In2Se3 [P63mc] / TASK / theoretical min. direct gap minus Eg (TASK mGGA): 0.42 eV